| compound | space group | system | method | remark | result |
|---|---|---|---|---|---|
| AgCu2NbSe4 | P-42m | - | HSE06 | - | theoretical energy gap 2.06 eV |
| monoclinic Mg2Ba3As4 | C2/m | at 600 K | r2SCAN+rVV10 | - | frequency at which the normalised accumulated lattice thermal conductivity reaches 50% 43 cm⁻¹; frequency at which the normalised accumulated lattice thermal conductivity reaches 90% 99 cm⁻¹ |
| BiFeO4 | I41/a | - | r2SCAN+U | - | convex hull distance ΔE_hull 126 meV/atom; ρ 7.93 g/cm³; DFT+SOC formation energy -1.101 eV/atom |
| cubic Na3TeF | Pm-3m | +1% biaxial strain in the (001) plane | r2SCAN | - | volume per atom 20.5 Å³/atom |
| Ba3Au4In4 | Immm | - | r2SCAN | - | real part of the dielectric function at 633 nm -0.98; imaginary relative permittivity (2nk) at 633 nm 16 |
| alpha-Si3N4 | - | B-on-N substitution, site 2a at 0 0 0.29 | r2SCAN with HSE06 band edges | - | trap level Et − Ev (1−/2−) 5.02 eV; trap depth Ec − Et (1−/2−) 1.11 eV |
| triclinic VNICl3 | P-1 | freestanding sheet, 1 layer | r2SCAN+D3(BJ) | - | cleavage energy Ecl 0.20 J/m² |
| orthorhombic SnBa2 | Pnma | electron transport | r2SCAN + spin-orbit coupling | The undoped crystal's own electrons and holes change the coefficient by 10 μV/K or more up to 10¹⁹ per cm³ at 600 K and up to 10¹⁹ at 900 K, and the second set's often at heavier doping and lower temperature too. Those values hang on the gap, and on giving electrons and holes the same relaxation time. r2SCAN usually makes a gap too narrow. HSE06 gives these bands a gap of 0.38 eV | Seebeck coefficient at 300 K and a carrier concentration of 1e+18 cm⁻³ -342 μV/K; Seebeck coefficient at 300 K and a carrier concentration of 1e+19 cm⁻³ -165 μV/K; Seebeck coefficient at 300 K and a carrier concentration of 1e+20 cm⁻³ -55 μV/K |
| triclinic Sr2P2TeO9 | P-1 | at 300 K | r2SCAN | - | median mean free path of heat carriers 14 nm; median speed of heat-carrying phonons 2.7 km/s; τ_median of heat-conducting phonons 4.4 ps |
| cubic PuCa3Cs4Cl12 | Im-3m | - | r2SCAN+U | - | saturation magnetisation μ_0M_s 0.11 T |
| trigonal Ti3CAsN | P-3m1 | - | r2SCAN | - | nearest-neighbour Ti–N distance 2.09 Å; nearest-neighbour Ti–C distance 2.12 Å; nearest-neighbour Ti–As distance 2.59 Å |
| orthorhombic CsSiB3O7 | Pna21 | - | r2SCAN | signs depend on the cell's orientation | SHG coefficient d33 0.81 pm/V; SHG coefficient d32 -0.60 pm/V; SHG coefficient d31 -0.22 pm/V |
| trigonal BiHgAs | P3m1 | - | r2SCAN+rVV10 | - | main component Vzz of the EFG tensor at Bi -6.63 ×10²¹ V/m²; bismuth electric field gradient (EFG) asymmetry parameter 0.00; abs(CQ) for Bi 67.6 MHz; Bi NQR frequency ν_NQR (highest line) 11.3 MHz; arsenic electric field gradient (EFG) asymmetry parameter 0.00 |
| trigonal B3N2Sb | P3m1 | - | SCAN | - | theoretical energy gap 0.00 eV |
| Tl2AgCrBr6 | P21/c | - | r2SCAN+U+rVV10 | - | convex hull distance ΔE_hull 15 meV/atom; ρ 6.14 g/cm³; DFT+SOC formation energy -0.824 eV/atom |
| rhombohedral V2Te3 | R-3c | - | r2SCAN + spin-orbit coupling | - | orbital moment μL of V for spins parallel to the c axis -0.035 Bohr magnetons; orbital moment per V atom (M ∥ a) -0.035 Bohr magnetons |